Simulation summary

formula & space group & functional & remark & energy of mixing from Ca2SiS4 and Ca2SiSe4 in the Ama2 structure [meV/atom] \\
\hline
ordered Ca2SiSe3.5S0.5 & Pm & HSE06 & doubtful: it includes the strain energy of another functional's geometry & -6.514 \\